First-principles data

Compound	Space group	Method	Result
ZnC2O4·4H2O	P3_121	r2SCAN+rVV10	main component Vzz of the EFG tensor at Zn 1.44 ×10²¹ V/m²; asymmetry parameter η of the Zn EFG tensor 0.49; magnitude of e²qQ/h at the Zn site 4.24 MHz; highest NQR transition frequency for Zn 1.22 MHz
Ba2MoN3	P-1	DFT (r2SCAN)	main component Vzz of the EFG tensor at Mo -9.72 ×10²¹ V/m²; asymmetry parameter η of the Mo EFG tensor 0.37; magnitude of e²qQ/h at the Mo site 5.17 MHz; highest NQR transition frequency for Mo 1.51 MHz
Y3IrAu2Zn3	P-62m	DFT (r2SCAN)	main component Vzz of the EFG tensor at Y 1.81 ×10²¹ V/m²; asymmetry parameter η of the Y EFG tensor 0.41; main component Vzz of the EFG tensor at Zn 3.83 ×10²¹ V/m²; asymmetry parameter η of the Zn EFG tensor 0.34; magnitude of e²qQ/h at the Zn site 11.3 MHz; highest NQR transition frequency for Zn 3.32 MHz
Sr3La3ScTe8	R-3m	r2SCAN+rVV10	main component Vzz of the EFG tensor at Sr -1.08 ×10²¹ V/m²; asymmetry parameter η of the Sr EFG tensor 0.52; magnitude of e²qQ/h at the Sr site 7.99 MHz; highest NQR transition frequency for Sr 1.30 MHz; main component Vzz of the EFG tensor at La -1.76 ×10²¹ V/m²; asymmetry parameter η of the La EFG tensor 0.27
Sr4MgAg	P21/m	DFT (r2SCAN)	main component Vzz of the EFG tensor at Mg -0.74 ×10²¹ V/m²; asymmetry parameter η of the Mg EFG tensor 0.39; magnitude of e²qQ/h at the Mg site 3.54 MHz; highest NQR transition frequency for Mg 1.03 MHz; main component Vzz of the EFG tensor at Ag 2.80 ×10²¹ V/m²; asymmetry parameter η of the Ag EFG tensor 0.31
MoFeB2	Amm2	DFT (r2SCAN)	main component Vzz of the EFG tensor at Mo -3.40 ×10²¹ V/m²; asymmetry parameter η of the Mo EFG tensor 0.20; magnitude of e²qQ/h at the Mo site 1.81 MHz; highest NQR transition frequency for Mo 0.539 MHz; main component Vzz of the EFG tensor at Fe -1.47 ×10²¹ V/m²; asymmetry parameter η of the Fe EFG tensor 0.24
Ag2RhIn	P4/mmm	DFT (r2SCAN)	main component Vzz of the EFG tensor at Ag 7.91 ×10²¹ V/m²; asymmetry parameter η of the Ag EFG tensor 0.49; main component Vzz of the EFG tensor at Rh -5.09 ×10²¹ V/m²; asymmetry parameter η of the Rh EFG tensor 0.00; main component Vzz of the EFG tensor at In 10.0 ×10²¹ V/m²; asymmetry parameter η of the In EFG tensor 0.00
FrBe2(BO3)F2	R32	DFT (r2SCAN)	main component Vzz of the EFG tensor at Fr -0.91 ×10²¹ V/m²; asymmetry parameter η of the Fr EFG tensor 0.00; main component Vzz of the EFG tensor at Be -0.117 ×10²¹ V/m²; asymmetry parameter η of the Be EFG tensor 0.00; magnitude of e²qQ/h at the Be site 0.150 MHz; highest NQR transition frequency for Be 0.075 MHz
EuYIn2	P4/mmm	DFT (r2SCAN)	main component Vzz of the EFG tensor at In 0.68 ×10²¹ V/m²; asymmetry parameter η of the In EFG tensor 0.26; magnitude of e²qQ/h at the In site 12.7 MHz; highest NQR transition frequency for In 2.11 MHz
Sr4NiTaO8	Cmmm	r2SCAN+U	main component Vzz of the EFG tensor at Ni 7.78 ×10²¹ V/m²; asymmetry parameter η of the Ni EFG tensor 0.02; magnitude of e²qQ/h at the Ni site 30.5 MHz; highest NQR transition frequency for Ni 15.2 MHz; main component Vzz of the EFG tensor at Ta 7.00 ×10²¹ V/m²; asymmetry parameter η of the Ta EFG tensor 0.03
YCu2AlGe	I4mm	DFT (r2SCAN)	main component Vzz of the EFG tensor at Al 0.52 ×10²¹ V/m²; asymmetry parameter η of the Al EFG tensor 0.00; magnitude of e²qQ/h at the Al site 1.84 MHz; highest NQR transition frequency for Al 0.551 MHz; main component Vzz of the EFG tensor at Ge 3.83 ×10²¹ V/m²; asymmetry parameter η of the Ge EFG tensor 0.00
Sc4CoGa12	Im-3m	DFT (r2SCAN)	main component Vzz of the EFG tensor at Sc 1.76 ×10²¹ V/m²; asymmetry parameter η of the Sc EFG tensor 0.00; magnitude of e²qQ/h at the Sc site 9.38 MHz; highest NQR transition frequency for Sc 2.01 MHz; main component Vzz of the EFG tensor at Co 0.00 ×10²¹ V/m²
RbUBr6	R-3	r2SCAN+rVV10	main component Vzz of the EFG tensor at Rb -0.94 ×10²¹ V/m²; asymmetry parameter η of the Rb EFG tensor 0.01; magnitude of e²qQ/h at the Rb site 3.02 MHz; highest NQR transition frequency for Rb 1.51 MHz; main component Vzz of the EFG tensor at Br 11.2 ×10²¹ V/m²; asymmetry parameter η of the Br EFG tensor 0.36
FeMo2Se4	P-1	DFT (r2SCAN)	main component Vzz of the EFG tensor at Fe 2.30 ×10²¹ V/m²; asymmetry parameter η of the Fe EFG tensor 0.36
Rb5HfS4	Pmmn	r2SCAN+rVV10	main component Vzz of the EFG tensor at Hf 2.86 ×10²¹ V/m²; asymmetry parameter η of the Hf EFG tensor 0.66; magnitude of e²qQ/h at the Hf site 233 MHz; highest NQR transition frequency for Hf 47.5 MHz
Sr3MgPtO6	R-3c	DFT (r2SCAN)	main component Vzz of the EFG tensor at Sr 3.91 ×10²¹ V/m²; asymmetry parameter η of the Sr EFG tensor 0.15; magnitude of e²qQ/h at the Sr site 28.9 MHz; highest NQR transition frequency for Sr 4.80 MHz; main component Vzz of the EFG tensor at Mg -1.17 ×10²¹ V/m²; asymmetry parameter η of the Mg EFG tensor 0.00
C18H10Br2N2O2S	C2/c	r2SCAN+rVV10	main component Vzz of the EFG tensor at Br 74.3 ×10²¹ V/m²; asymmetry parameter η of the Br EFG tensor 0.10; magnitude of e²qQ/h at the Br site 555 MHz; highest NQR transition frequency for Br 278 MHz
AgAuSe2	C2/m	DFT (r2SCAN)	main component Vzz of the EFG tensor at Ag -16.8 ×10²¹ V/m²; asymmetry parameter η of the Ag EFG tensor 0.05; main component Vzz of the EFG tensor at Se -21.5 ×10²¹ V/m²; asymmetry parameter η of the Se EFG tensor 0.01
YAuSi	P-6m2	DFT (r2SCAN)	main component Vzz of the EFG tensor at Y -0.43 ×10²¹ V/m²; asymmetry parameter η of the Y EFG tensor 0.00; asymmetry parameter η of the Si EFG tensor 0.00
Sc3CNS	P-3m1	DFT (r2SCAN)	main component Vzz of the EFG tensor at C -0.21 ×10²¹ V/m²; asymmetry parameter η of the C EFG tensor 0.00; main component Vzz of the EFG tensor at N -0.22 ×10²¹ V/m²; asymmetry parameter η of the N EFG tensor 0.00; magnitude of e²qQ/h at the N site 0.109 MHz; highest NQR transition frequency for N 0.082 MHz
La2HfO5	Pnma	DFT (r2SCAN)	main component Vzz of the EFG tensor at Hf -20.5 ×10²¹ V/m²; asymmetry parameter η of the Hf EFG tensor 0.79; magnitude of e²qQ/h at the Hf site 1667 MHz; highest NQR transition frequency for Hf 333 MHz
YZrCu2	P4/mmm	DFT (r2SCAN)	main component Vzz of the EFG tensor at Cu -0.31 ×10²¹ V/m²; asymmetry parameter η of the Cu EFG tensor 0.00; magnitude of e²qQ/h at the Cu site 1.65 MHz; highest NQR transition frequency for Cu 0.824 MHz
CsCo2InCl8	R-3	r2SCAN+U+rVV10	main component Vzz of the EFG tensor at Cs 5.44 ×10²¹ V/m²; asymmetry parameter η of the Cs EFG tensor 0.00; magnitude of e²qQ/h at the Cs site 0.451 MHz; highest NQR transition frequency for Cs 0.097 MHz; main component Vzz of the EFG tensor at Co 0.91 ×10²¹ V/m²; asymmetry parameter η of the Co EFG tensor 0.00
Nb4FeP	P4/mcc	DFT (r2SCAN)	main component Vzz of the EFG tensor at Nb 3.68 ×10²¹ V/m²; asymmetry parameter η of the Nb EFG tensor 0.79; magnitude of e²qQ/h at the Nb site 28.5 MHz; highest NQR transition frequency for Nb 4.50 MHz; main component Vzz of the EFG tensor at Fe 0.47 ×10²¹ V/m²; asymmetry parameter η of the Fe EFG tensor 0.00